DFT results

Within r2SCAN, hexagonal Ti2CSb (space group #194) is found to have a unit cell volume (8 atoms) of 119.4 Å³ and a volume per atom of 14.92 Å³. tetragonal Hf2PbSiO8 (space group #119) was studied in MACE-MPA-0+D3(BJ) (machine-learned potential), where its cell volume equals 297.7 Å³ and its number of atoms in the cell equals 24. Within r2SCAN, tetragonal Ba2AgAu3Al4 intermetallic (space group #115) is found to have a volume of the conventional unit cell (10 atoms) of 228.3 Å³ and a volume per atom of 22.83 Å³. orthorhombic titanium tungsten oxide TiWO4 (space group #65) was studied in PBE, where its cell volume equals 132.5 Å³ and its number of formula units Z equals 2. Within r2SCAN, monoclinic calcium molybdate (space group #14) is found to have a conventional cell volume of 800.9 Å³, a number of formula units Z of 4 and a volume per atom of 33.37 Å³. Within ωB97X, orthorhombic Cs2H2FCl3 (space group #42) is found to have a volume of the conventional unit cell of 883.9 Å³ and a number of atoms in the cell of 32. rhombohedral Li2NbSbO6 (space group #148) was studied in HSE06, where its volume of the conventional unit cell (hexagonal axes) equals 311.8 Å³ and its number of atoms in the cell equals 30. Within rigid-ion Morse (force field), monoclinic Sn3GeO8 (space group #8) is found to have a unit cell volume (24 atoms) of 314.8 Å³ and a volume per atom of 13.12 Å³. Within r2SCAN, YRhGa3Ge (space group Cmcm) is found to have a unit-cell volume of 427.9 Å³, a number of formula units Z of 4 and a volume per atom of 17.83 Å³. Hg2AlBi5 (space group Cm) was studied in PBEsol, where its conventional cell volume (Z = 2) equals 444.4 Å³. Within SevenNet-l3i5 (machine-learned potential), AsNO (space group I212121) is found to have a unit cell volume of 189.4 Å³ and a number of formula units Z of 4. Within HSEsol, tetragonal thorium silicide Th3Si2 (space group #127) is found to have a unit cell volume of 251.0 Å³ and a number of formula units Z of 2. TaB2 (space group P63/mmc) was studied in r2SCAN, where its unit cell volume (12 atoms) equals 116.9 Å³ and its volume per atom equals 9.740 Å³. monoclinic calcium cadmium iodide CaCdI4 (space group #10) was studied in r²SCAN+D4, where its unit cell volume equals 233.2 Å³ and its number of atoms in the cell equals 6. tetragonal YMg2Pd2 intermetallic (space group #139) was studied in r2SCAN, where its unit cell volume equals 201.0 Å³, its number of formula units Z equals 2 and its volume per atom equals 20.10 Å³. orthorhombic LiTiPO (space group #51) was studied in PET-OMat-S (machine-learned potential), where its unit-cell volume (Z = 2) equals 117.6 Å³ and its volume per atom equals 14.70 Å³.